First-principles data

At the r2SCAN+rVV10 with HSE06 band edges level, cation-ordered rock-salt Li3NbO4(100) on c-BN(100) shows a VBO (Li3NbO4 relative to BN) of -2.76 eV and a CBO (Li3NbO4 relative to BN) of -3.06 eV.
According to r2SCAN+rVV10 with HSE06 band edges, cubic ZnSe(110) on orthorhombic Sb2S3(100) has a VBO (ZnSe relative to Sb2S3) of 0.572 eV and a CBO (ZnSe relative to Sb2S3) of 1.13 eV.
According to r2SCAN+rVV10 with HSE06 band edges, hexagonal PbI2(0001) [4H polytype] on rhombohedral KErTe2(10-11), coincidence cell 2 (remark: 4f levels left out) has a VBO (PbI2 relative to KErTe2) of -2.04 eV and a CBO (PbI2 relative to KErTe2) of -1.49 eV.
According to r2SCAN+rVV10 with HSE06 band edges, orthorhombic Li2PdO2(001) on cubic BaSnO3(100) has a VBO (Li2PdO2 relative to BaSnO3) of 1.47 eV and a CBO (Li2PdO2 relative to BaSnO3) of 2.13 eV.
At the r2SCAN+rVV10 with HSE06 band edges level, Fm-3m Xe(110) on Pnma Ca2Ge(011) shows a VBO (Xe relative to Ca2Ge) of -6.00 eV and a CBO (Xe relative to Ca2Ge) of 0.275 eV.
According to r2SCAN+rVV10 with HSE06 band edges, orthorhombic Sn2S3(001) on trigonal SiO2(01-11) has a VBO (Sn2S3 relative to SiO2) of 3.38 eV and a CBO (Sn2S3 relative to SiO2) of -3.26 eV.
According to r2SCAN+rVV10 with HSE06 band edges, tetragonal Ag4SiO4(110) on orthorhombic Si2N2O(110) has a VBO (Ag4SiO4 relative to Si2N2O) of 1.26 eV and a CBO (Ag4SiO4 relative to Si2N2O) of -3.60 eV.
At the r2SCAN+rVV10 with HSE06 band edges level, chalcopyrite CaGeN2(110) on cubic C(110) shows a VBO (CaGeN2 relative to C) of 0.34 eV and a CBO (CaGeN2 relative to C) of -0.96 eV.
At the r2SCAN+rVV10 with HSE06 band edges level, A-type Nd2O3(0001) on tetragonal SnO2(100) (remark: 4f levels left out) shows a VBO (Nd2O3 relative to SnO2) of 0.751 eV and a CBO (Nd2O3 relative to SnO2) of 3.17 eV.
At the r2SCAN+rVV10 with HSE06 band edges level, trigonal SiO2(01-11) on tetragonal AgTaF6(102) shows a VBO (SiO2 relative to AgTaF6) of -1.78 eV and a CBO (SiO2 relative to AgTaF6) of 0.882 eV.
According to r2SCAN+rVV10 with HSE06 band edges, hexagonal InN(11-20) on half-Heusler VFeSb(110) has a VBO (InN relative to VFeSb) of -0.68 eV and a CBO (InN relative to VFeSb) of -1.44 eV.
At the r2SCAN+rVV10 with HSE06 band edges level, tetragonal AlInP2(112) [zincblende (110)] on cubic Si(110), coincidence cell 2 (remark: not checked against measurements) shows a VBO (AlInP2 relative to Si) of -0.51 eV and a CBO (AlInP2 relative to Si) of 0.56 eV.
According to r2SCAN+rVV10 with HSE06 band edges, P42/mnm SnO2(110) on F-43m CdSe(110) has a VBO (SnO2 relative to CdSe) of -2.17 eV and a CBO (SnO2 relative to CdSe) of -0.71 eV.
At the r2SCAN+rVV10 with HSE06 band edges level, anti-bixbyite Mg3P2(110) on tetragonal CuAlSe2(101) shows a VBO (Mg3P2 relative to CuAlSe2) of -0.20 eV and a CBO (Mg3P2 relative to CuAlSe2) of -0.28 eV.
According to r2SCAN+rVV10 with HSE06 band edges, cuprite Cu2O(110) on orthorhombic Sc2Te3(001) has a VBO (Cu2O relative to Sc2Te3) of -0.77 eV and a CBO (Cu2O relative to Sc2Te3) of 0.85 eV.
At the r2SCAN+rVV10 with HSE06 band edges level, cubic La2Hf2O7(110) on cubic ScAuSn(110) shows a VBO (La2Hf2O7 relative to ScAuSn) of -3.98 eV and a CBO (La2Hf2O7 relative to ScAuSn) of 1.77 eV.